Computed values

At the r2SCAN0+SOC level, Rb2KInI2Br2 in P2/m, No. 10 shows an enthalpy of mixing ΔH_mix from the P2/m end members Rb2KInBr4 and Rb2KInI4 of 15.51 meV per atom.